Simulation summary

## Sc3TlN (space group Pm-3m, no. 221)
DFT (PBE) results
unit cell volume: 89.45 Å³
number of atoms in the cell: 5

## Pb3As4 (space group P-43m, no. 215)
r2SCAN meta-GGA results
unit cell volume: 213.1 Å³
number of atoms in the cell: 7
volume per atom: 30.44 Å³